[HSE] Zn2Cd3Se2Te3 in R3m, No. 160: cell volume (hexagonal axes) = 906.1 Å³, number of atoms in the cell = 30, volume per atom = 30.20 Å³
[r²SCAN] KSbS2 in C2/c: cell volume (16 atoms) = 477.8 Å³, volume per atom = 29.86 Å³
[r²SCAN] scandium titanium boride (ScTiB4) in P6/mmm, No. 191: cell volume = 55.44 Å³, number of atoms in the cell = 6, volume per atom = 9.240 Å³
[r2SCAN+rVV10] zinc palladium iridium sulfide (Zn2PdIrS5) in Cmcm, No. 63: cell volume = 701.3 Å³, number of formula units Z = 4, volume per atom = 19.48 Å³
[GGA-PBEsol] InBNSb in Pmm2, No. 25: cell volume = 71.07 Å³, number of atoms in the cell = 4, volume per atom = 17.77 Å³
[MACE-MPA-0 (machine-learned potential)] CoSeS in Pmn2_1, No. 31: cell volume = 92.68 Å³, number of formula units Z = 2
[r²SCAN] scandium indium aluminum nitride (ScInAlN3) in P3m1, No. 156: cell volume = 64.83 Å³, number of atoms in the cell = 6
[MACE-MPA-0 (machine-learned potential)] SrMg2Au4Al in R-3m: cell volume (hexagonal axes) = 510.8 Å³, number of formula units Z = 3
[TM] zinc ruthenium arsenide (ZnRuAs) in P-62m, No. 189: cell volume (Z = 3) = 131.2 Å³, volume per atom = 14.58 Å³
[r2SCAN-L] barium palladium arsenide (BaPdAs) in P-6m2, No. 187: cell volume = 79.05 Å³, number of formula units Z = 1
[GGA-PBE] high-cristobalite aluminum phosphate: cell volume (Z = 4) = 431.0 Å³, volume per atom = 17.96 Å³
[r²SCAN] lanthanum vanadium nickel oxide (La2VNiO6) in R-3, No. 148 (remark: not the ground state): cell volume (hexagonal axes) = 353.7 Å³, number of formula units Z = 3
[HSE] SnCdAgCuS4 in I-4, No. 82: cell volume (Z = 2) = 369.0 Å³
[rigid-ion Morse (force field)] Sn3GeO8 in Immm, No. 71: cell volume = 271.4 Å³, number of formula units Z = 2, volume per atom = 11.31 Å³
[r²SCAN] Ba-Ca-Mg-Rh compound BaCaMg2Rh in P4/mmm, No. 123: cell volume = 147.9 Å³, number of formula units Z = 1, volume per atom = 29.58 Å³
[r²SCAN] titanium vanadium aluminum carbide (TiV4AlC2) in P-6m2, No. 187: cell volume = 97.00 Å³, number of atoms in the cell = 8
[r²SCAN] DyAsO4 in I41/amd: cell volume (Z = 4) = 313.2 Å³
[PW91] strontium zinc arsenide (SrZn2As2) in P-3m1, No. 164: cell volume = 115.2 Å³, number of formula units Z = 1
[r²SCAN] La-Zn-Ga compound LaZn2Ga5 in Immm, No. 71: cell volume (Z = 2) = 304.6 Å³, volume per atom = 19.04 Å³
[r²SCAN] GaSrGeH in P3m1, No. 156: cell volume = 76.68 Å³, number of formula units Z = 1
[rev-vdW-DF2] V7Sn in I4/mmm: cell volume (16 atoms) = 229.9 Å³
[DFT-LDA] Rb4SnS4 in P-43m: cell volume (Z = 1) = 278.4 Å³
[r²SCAN] TiW4C5 in P63/mmc: cell volume = 205.4 Å³, number of formula units Z = 2
[r²SCAN] LiKSiAs2 in I-4m2, No. 119: cell volume = 220.7 Å³, number of formula units Z = 2
[r²SCAN] Fe3Ga2 in P4/mmm: cell volume (Z = 4) = 252.0 Å³, volume per atom = 12.60 Å³
[r2SCAN+rVV10] Ba2GeP2 in P2_1/c, No. 14: cell volume = 588.6 Å³, number of formula units Z = 4
[WC] Pd-Ag compound PdAg8 in I4/mmm, No. 139: cell volume = 298.6 Å³, number of formula units Z = 2, volume per atom = 16.59 Å³
[SCAN] tantalum germanide (TaGe) in I4_1md, No. 109: cell volume (Z = 4) = 139.1 Å³
[DFT-LDA] Ta-W compound TaW in Cmmm, No. 65: cell volume = 64.52 Å³, number of atoms in the cell = 4
[GGA-PBE] CaPd2P2 in I4/mmm: cell volume (Z = 2) = 169.9 Å³
[GGA-PBE] TiPtSi2 in Pmmm: cell volume (Z = 1) = 57.98 Å³
[r²SCAN] Mg7SeSTe5 in Cm, No. 8: cell volume (28 atoms) = 859.1 Å³